Simulation summary

* rhombohedral LaHBrF (R-3m, no. 166): r2SCAN+rVV10 effective mass of electrons in the (001) plane 4.3 m₀, c-axis electron effective mass 7.1 m₀
* tetragonal BaGdNiFeO<sub>5</sub> (P4mm, no. 99): r2SCAN+U effective mass of electrons in the (001) plane 1.3 m₀, c-axis electron effective mass 0.73 m₀
* C10H14O3 (P21): r2SCAN+rVV10 electron effective mass along b 7.3 m₀, c-axis electron effective mass 9.3 m₀
* monoclinic K<sub>2</sub>Zn(NH<sub>2</sub>)<sub>4</sub> (P2<sub>1</sub>/c, no. 14): DFT-r2SCAN electron effective mass along a direction 8° from the reciprocal axis c* 0.43 m₀, electron effective mass along b 0.44 m₀, effective mass of electrons at an angle of 8° to the crystallographic a axis 0.49 m₀
* orthorhombic Tl<sub>3</sub>Ni<sub>2</sub>F<sub>7</sub> (Cmmm, no. 65): r2SCAN+U+rVV10 c-axis electron effective mass 0.35 m₀, a-axis electron effective mass 0.78 m₀, electron effective mass along b 1.0 m₀
* Li3At2Cl (Imm2): r2SCAN+rVV10 c-axis electron effective mass 0.31 m₀, electron effective mass along b 0.33 m₀, a-axis electron effective mass 0.35 m₀
* orthorhombic LiCrSnS<sub>4</sub> (Imma, no. 74): DFT-r2SCAN c-axis electron effective mass 0.41 m₀, a-axis electron effective mass 0.50 m₀, electron effective mass along b 0.62 m₀
* Rb2CeW3O12 (R-3m): DFT-r2SCAN effective mass of electrons in the (001) plane 19 m₀, c-axis electron effective mass 8.2 m₀
* triclinic Ca<sub>2</sub>Zn<sub>7</sub>F<sub>18</sub> (P-1, no. 2): DFT-r2SCAN m<sub>e</sub>* at 13° from [101] 0.53 m₀, electron mass transverse to that direction 0.50 m₀
* Na3IrH6 (Pnma): DFT-r2SCAN electron effective mass along b 0.44 m₀, a-axis electron effective mass 0.62 m₀, c-axis electron effective mass 1.3 m₀
* monoclinic NaCaBeF<sub>5</sub> (C2/c, no. 15): DFT-r2SCAN m<sub>e</sub>* at 2° from [101] 0.62 m₀, electron mass transverse to that direction 0.63 m₀
* triclinic C<sub>11</sub>H<sub>20</sub>AuClN<sub>4</sub>O (P-1, no. 2): r2SCAN+rVV10 a-axis electron effective mass 0.55 m₀, m<sub>e</sub>* at 8° from [011] 7.2 m₀